compound	symmetry	system	theory	remark	result
orthorhombic potassium palladium oxide K2PdO2	Immm	-	DFT (r2SCAN)	-	average volume per atom 16.1 Å3/atom
monoclinic iridium vanadium oxide IrV3O9	C2/c	Co at the Ir position, in the growth that favours it most	r²SCAN with HSE06 band edges	-	charge-state -1 formation energy (EF at the VB maximum) 1.04 eV
Zn(0001) on KMgF3(110) (cubic perovskite structure)	-	-	r²SCAN+rVV10 with HSE06 band edges	-	Schottky barrier to the conduction band 3.13 eV
Ba2YF7	Pnma	-	DFT (r2SCAN)	-	hole effective mass along the a axis 2.4 m_e
rhombohedral titanium vanadium carbide TiV2C2	R-3m	-	DFT (r2SCAN)	-	calculated band gap 0.00 eV
SrYAgS3	Pnma	-	hybrid DFT (HSE06)	-	calculated band gap 2.38 eV
InNbO4	P2/c	Nb vacancy	r²SCAN with HSE06 band edges	further charges may be stable	charge-state transition level (1−/0) referenced to the VBM 2.10 eV; charge-state transition level (1−/0) under the CBM 2.71 eV
monoclinic In1 S1 Se2 Y1	Cc	-	DFT (PBEsol)	-	longitudinal wave velocity of the polycrystalline aggregate 4.074 km s⁻¹; transverse sound velocity vt of the polycrystalline aggregate 1.832 km s⁻¹; ΘD (elastic) 208.2 K
silicon calcium phosphorus boron oxide glass (Ca/(Si+Ca+P+B) = 0.29, P/(Si+Ca+P+B) = 0.11, B/(Si+Ca+P+B) = 0.08)	-	-	r²SCAN+rVV10	a learned potential made the glass; this method failed its lab check; its conductivities tend to be low	Allen–Feldman thermal conductivity κAF at T = 100 K 0.404 W m⁻¹ K⁻¹; Allen–Feldman thermal conductivity κAF at T = 150 K 0.540 W m⁻¹ K⁻¹; Allen–Feldman thermal conductivity κAF at T = 200 K 0.628 W m⁻¹ K⁻¹; Allen–Feldman thermal conductivity κAF at T = 250 K 0.691 W m⁻¹ K⁻¹; Allen–Feldman thermal conductivity κAF at T = 400 K 0.802 W m⁻¹ K⁻¹; Allen–Feldman thermal conductivity κAF at T = 500 K 0.843 W m⁻¹ K⁻¹
AuInS2	P63/mmc	electrons	r²SCAN with spin–orbit coupling	-	thermoelectric power at 900 K and a carrier density of 1e+18 cm⁻³ -534 μV/K; thermoelectric power at 900 K and a carrier density of 1e+19 cm⁻³ -344 μV/K; thermoelectric power at 900 K and a carrier density of 1e+20 cm⁻³ -187 μV/K
triclinic C20H8F10O4	P-1	-	r²SCAN+rVV10	-	me* at 4° from the (100) plane normal 1.7 m_e; me* at 2° from b 7.9 m_e
L12 FePd3	-	Ca at the Pd position, 1 in 24	hybrid DFT (HSE06)	-	electronic density of states near the Fermi level (within about 0.4 eV) 0.351 states/eV per atom; spin polarization P close to the Fermi level -25.51 %; maximum local spin moment 3.865 μ_B